Simulation summary

r2SCAN predicts that CaBi2SnO6 [R3] has a mean electron effective mass of 0.93 electron masses.
LDA predicts that cubic RaSnO₃ [Pm-3m, no. 221] has a mean electron effective mass of 0.13 electron masses.